First-principles data

crystal & space group & system & theory & remark & result \\
\hline
BaSc₂Si₃O₁₀(130) surface & No. 11 & terminated by O over O and O, from the bulk band edges & HSE06 & - & surface electron affinity 1.55 eV \\
YPt2Ge & Cmcm & - & r²SCAN & - & elastic constant (C44) 50.7 GPa; elastic constant (C55) 74.4 GPa; elastic constant (C66) 78.6 GPa \\
zinc monoxide (ZnO) & - & Arᵢ diffusion, wurtzite, q = 0 & r²SCAN & this method missed its lab check & migration barrier (within the (0 0 1) plane) 0.69 eV \\
Ca₅SeS₄ & No. 12 & Se self-interstitial & r²SCAN with HSE06 band edges & - & unpaired electrons (charge +2) 0.00; unpaired electrons (charge +1) 1; unpaired electrons (charge 0) 0.00 \\
HfTiIr₂Ag₂Ga₂ & No. 115 & - & r²SCAN+SOC & doubtful: it includes the strain energy of another functional's geometry & formation energy -0.41 eV/atom \\
In₃Ga₂AlN₆ & No. 156 & - & PET-MAD-S 1.6 (machine-learned potential) & - & elastic constant C44 61.19 GPa; Poisson's ratio (Hill average) 0.303; Vickers hardness (empirical estimate) 11.24 GPa; longitudinal speed of sound in a polycrystal 6.518 km/s; transverse speed of sound in a polycrystal 3.463 km/s; elastic Debye temperature 486.8 K \\
Sc2Mg3Pd4 & P-3m1 & - & r²SCAN & - & width of hyperbolic range 0.00 eV; mean interband ε2 from 800 to 2500 nm 30 \\
InAl₃Sb₄(100) surface & No. 215 & terminated by half a plane of InAl over 2 Sb, from the bulk band edges & HSE06 & - & surface ionization energy 5.09 eV \\
Ba2InTaO6 & Fm-3m & N on O's site & DD-RSH-CAM & further charges may be stable & transition level above valence band (+3/+2) 1.38 eV; transition level below conduction band (+3/+2) 5.78 eV; transition level above valence band (+2/+1) 2.27 eV; transition level below conduction band (+2/+1) 4.88 eV; transition level above valence band (+1/0) 2.42 eV; transition level below conduction band (+1/0) 4.73 eV \\
orthorhombic PtGe(001)/cubic Ge(100) & - & - & r²SCAN+rVV10 & this method failed a lab check: work of separation & work of separation 1.71 J/m² \\
ZrMnSi & No. 62 & - & r²SCAN & metallic, and in good metals electrons carry most of the heat & bulk over shear modulus 1.28; longitudinal sound speed 6.62 km/s; transverse sound speed 4.09 km/s; mean sound speed 4.51 km/s; Debye temperature 530 K; minimum lattice thermal conductivity 1.3 W/(m K) \\
Zr₆N & No. 162 & - & r²SCAN & - & density of states within about 0.2 eV of the Fermi level 0.781 states/eV per atom \\
Si₂Te & No. 63 & - & HSE06+SOC & - & undoped Seebeck coefficient (300 K) -21 μV/K; undoped Seebeck coefficient (600 K) -16 μV/K; undoped Seebeck coefficient (900 K) -22 μV/K \\
Mg₆In₂Ga & No. 189 & - & r²SCAN & - & shear modulus 21.3 GPa; Young's modulus 55.5 GPa; Poisson ratio 0.31; density 3.78 g/cm³; hydrostatic bulk modulus 46.5 GPa; universal anisotropy index 0.39 \\
plumbous oxide (PbO) & No. 31 & - & r²SCAN+rVV10 and r²SCAN & - & strongest infrared line 158 cm-1; strongest infrared line's intensity 780 km/mol; total infrared intensity 1855 km/mol; highest polar longitudinal frequency 535 cm-1 \\
RaCu₂O₂ & No. 141 & - & r²SCAN & - & field gradient Vzz (O) -4.57 ×10²¹ V/m²; field gradient's asymmetry (O) 0.95; quadrupole coupling size (O) 2.83 MHz; highest NQR line (O) 0.753 MHz \\